| compound | space group | case | functional | remark | result |
|---|---|---|---|---|---|
| SrCrNiP$_{2}$ | I$\bar{4}$m2, #119 | - | DFT (r2SCAN) | - | shortest Cr–P distance 2.30 Å; shortest Ni–P distance 2.30 Å; shortest Sr–P distance 3.22 Å |
| CaNi$_{2}$Ga$_{2}$ | I4/mmm, #139 | - | DFT (r2SCAN) | - | enthalpy of formation -0.4 eV per atom |
| NaBrF$_{2}$ | P6$_{3}$/mmc, #194 | at a pressure of 12 GPa | DFT (r2SCAN) | - | volume strain ε$_{V}$ -20.42 % |
| Br4I2PdTl2 | C2/m | - | r2SCAN+rVV10 | - | electric field gradient V$_{zz}$ at Tl 5.06 ×10²¹ V/m²; electric field gradient asymmetry η at the thallium nucleus 0.36; electric field gradient V$_{zz}$ at I 70.3 ×10²¹ V/m²; electric field gradient asymmetry η at the iodine nucleus 0.08; magnitude of the I quadrupole coupling constant 1169 MHz; I NQR frequency ν$_{NQR}$ (highest line) 350 MHz |
| Si (111) covered by TiSi, with interfacial Y | - | - | r2SCAN with HSE06 band edges | this method failed its lab check | Schottky barrier Φ$_{n}$ 0.39 eV; Schottky barrier Φ$_{p}$ 0.73 eV |
| Ba2SrBi2 | P-3m1 | at 300 K | r2SCAN+rVV10 | - | intragranular κ$_{lat}$ along the a axis (grain size 100 nm) 0.63 W/mK; κ$_{L}$ ∥ b (within one 100 nm grain) 0.63 W/mK; grain-interior phonon thermal conductivity parallel to c at 100 nm grain size 0.75 W/mK |
| vanadium | Pm$\bar{3}$n, #223 | - | DFT (r2SCAN) | - | N(E) within ~0.2 eV of E$_{F}$ 1.146 states/eV per atom |
| Fd-3m Ge(110) on R-3m LiRhO2(10-14) | - | - | r2SCAN+rVV10 with HSE06 band edges | - | hole barrier from Ge into LiRhO$_{2}$ 1.15 eV; electron barrier from LiRhO$_{2}$ into Ge -1.56 eV |
| SnGe | Pmma, #51 | at a pressure of 6 GPa | DFT (r2SCAN) | - | calculated E$_{g}$ 0.0 eV |
| Zr$_{0.51}$Si$_{0.36}$Y$_{0.13}$O$_{0.85}$N$_{0.724}$ glass | - | - | r2SCAN with HSE06's shift | a learned potential made the glass | calculated E$_{Tauc}$ 3.582 eV; index of refraction (n) for 633 nm light 2.282 |
| NaMn$_{3}$AlO$_{8}$ | R$\bar{3}$m, #166 | - | hybrid DFT (HSE06) | - | calculated smallest valence-to-conduction band separation at the same k-point 4.25 eV; density 3.60 g/cm^3; signed distance to the hull of all other phases (positive above) 11 meV atom⁻¹ |
| CaAg$_{2}$SnS$_{4}$ | P$\bar{4}$2m, #111 | - | AFQMC on cohesion (with the RPA's size correction) | - | E$_{coh}$ (AFQMC) 3.657 eV per atom; relative correlation contribution to the cohesive energy 41 % |